Within the Bethe-Salpeter equation (on r²SCAN's bands, from G0W0's gap), Pr2O2S [P-3m1] (remark: 4f levels left out) is found to have a calculated E_opt (lowest bright exciton, QP gap from G0W0) of 4.63 eV.